DFT results

Q: What does DFT (PBEsol) give for NaLi2Ce3S6 (C2/m) (remark: another spin order may be lower)?
A: The net magnetic moment is 3.00 μB per formula unit.

Task: estimate the r2SCAN meta-GGA result for La3Ni4As4O2 (I4/mmm).
Answer: net magnetic moment 0.00 μB per formula unit

Q: What does r2SCAN meta-GGA give for Mn6Sc2O9 (P-31m)?
A: The net magnetic moment is 0.00 μB per formula unit.

Q: What does r2SCAN meta-GGA give for Li2Cd3SiTe6 (P1)?
A: The net magnetic moment is 0.00 μB per formula unit.

Task: estimate the r2SCAN+rVV10 result for Ge3Se2S (P3m1).
Answer: net magnetic moment 0.00 μB per formula unit

Task: estimate the rSCAN result for CoFeAs (F-43m).
Answer: net magnetic moment 3.17 μB per formula unit

Task: estimate the DFT-LDA result for CuPtF6 (P-31c) (remark: another spin order may be lower).
Answer: net magnetic moment 1.00 μB per formula unit

Task: estimate the r2SCAN meta-GGA result for ZnBe2O3 (Cmc21).
Answer: net magnetic moment 0.00 μB per formula unit